First-principles data

We ran r2SCAN on Hf1 O4 Sn1 (Cmmm) and found that its STH level depth is 1.39 eV and its hole self-trapping energy is 0.293 eV.

We ran r2SCAN on wadeite-type K$_2$TiSi$_3$O$_9$ and found that its STH level depth is 2.32 eV and its hole self-trapping energy is 0.881 eV.